formula	space group	case	method	remark	formation energy [eV]
BiSbTe	Pnma	neutral Bi vacancy, 24-atom cell, from the pure elements	DFT (LDA)	doubtful: it includes the strain energy of another functional's geometry	1.5